DFT results

Q: What does DFT (r2SCAN) give for Si on Ga's site next to a vacancy of As in zinc-blende GaAs (F-43m) (remark: Si_Ga–v_As(-1) can rearrange into a lower defect; Si_Ga–v_As can rearrange into a lower defect)?
A: The transition level above valence band (0/-1) is 0.85 eV.

Q: What does r2SCAN+rVV10 with HSE06 band edges give for V on Mg's site in Mg2CdTe3 (Cc) (site 4a at 0 0.08 0)?
A: The transition level above valence band (+1/0) is 1.15 eV and the transition level below conduction band (+1/0) is 1.56 eV.

Task: estimate the DD-RSH-CAM result for Sn on In's site in In3GaP4 (P-43m).
Answer: transition level above valence band (+1/0) 1.62 eV and transition level below conduction band (+1/0) 0.00 eV

Q: What does hybrid DFT (HSE06) give for the point defect H_i in CuGa2AsSe2 (I-4m2)?
A: The transition level above valence band (+1/0) is 0.89 eV and the transition level below conduction band (+1/0) is 0.00 eV.

Task: estimate the hybrid DFT (HSE06) result for interstitial Al in Ga3AlO6 (R-3) (remark: further charges may be stable).
Answer: transition level above valence band (+3/+2) 5.07 eV, transition level below conduction band (+3/+2) 0.22 eV, transition level above valence band (+2/+1) 5.19 eV, transition level below conduction band (+2/+1) 0.10 eV, transition level above valence band (+1/0) 5.27 eV and transition level below conduction band (+1/0) 0.02 eV

Task: estimate the r2SCAN with HSE06 band edges result for the point defect V_Ga in InGa2N3 (Cmc2_1) (remark: further charges may be stable).
Answer: transition level above valence band (-1/-2) 1.79 eV and transition level below conduction band (-1/-2) 0.38 eV

Task: estimate the hybrid DFT (HSE06) result for the point defect V_O in Ba2LaNbO6 (C2/m) (4i Wyckoff site with reduced coordinates (0.27, 0, 0.2)) (remark: further charges may be stable).
Answer: transition level above valence band (+2/+1) 3.75 eV, transition level below conduction band (+2/+1) 0.83 eV and transition level above valence band (+1/0) 4.34 eV

Task: estimate the hybrid DFT (HSE06) result for the point defect Ag_In in Ag2InAlTe4 (I-4).
Answer: transition level above valence band (-1/-2) 0.72 eV and transition level below conduction band (-1/-2) 0.80 eV

Q: What does DFT (r2SCAN) give for the point defect C_i in non-crystalline La40O60 (site-averaged) (remark: the same calculation in HSE06 failed its lab check; a learned potential made the glass)?
A: The transition level above valence band (-2/-3) is 2.75 eV, the transition level above valence band (-3/-4) is 2.95 eV, the transition level above valence band (+4/+2) is 2.16 eV, the transition level above valence band (+2/0) is 2.81 eV, the transition level above valence band (+1/-1) is 2.63 eV and the transition level above valence band (0/-2) is 2.60 eV.

Task: estimate the hybrid DFT (HSE06) result for the point defect C_As in In8As7P (F-43m) (position 4a, x/a = 0, y/b = 0, z/c = 0).
Answer: transition level above valence band (0/-1) 0.03 eV and transition level below conduction band (0/-1) 0.51 eV

Q: What does hybrid DFT (HSE06) give for the point defect Zn_i in monoclinic zinc tungsten oxide (remark: further charges may be stable)?
A: The transition level above valence band (+2/+1) is 3.64 eV and the transition level below conduction band (+2/+1) is 0.74 eV.

Task: estimate the DD-RSH-CAM result for the point defect Ge_i in TiGeO4 (Cmmm).
Answer: transition level above valence band (+4/+3) 3.21 eV